Computed values

formula, symmetry, method, result
NiP₂O₇, "C2, #5", r2SCAN+U shifted to the HSE06 gap, n∞ 2.51; high-frequency dielectric constant 6.31; real part of the complex refractive index at 589 nm 2.32; long-wavelength birefringence 0.727; birefringence value (Δn) at λ = 589 nm 0.749; lowest photon energy with direct absorption coefficient α_dir ≥ 1 μm⁻¹ 1.37 eV
MnOF, "C2/m, #12", r2SCAN+U shifted to the HSE06 gap, n∞ 1.97; high-frequency dielectric constant 3.86; real part of the complex refractive index at 589 nm 2.03; long-wavelength birefringence 0.476; birefringence value (Δn) at λ = 589 nm 0.529; Abbe value 19
Tl₂MnUCl₈, "P2/m, #10", r2SCAN+U+rVV10 shifted to the HSE06 gap, n∞ 1.84; high-frequency dielectric constant 3.40; real part of the complex refractive index at 589 nm 1.89; long-wavelength birefringence 0.113; birefringence value (Δn) at λ = 589 nm 0.131; lowest photon energy with direct absorption coefficient α_dir ≥ 1 μm⁻¹ 3.33 eV
C18H16F4N2, P-1, r2SCAN+rVV10 shifted to the HSE06 gap, n∞ 1.74; high-frequency dielectric constant 3.04; real part of the complex refractive index at 589 nm 1.80; long-wavelength birefringence 0.459; birefringence value (Δn) at λ = 589 nm 0.533; Abbe value 19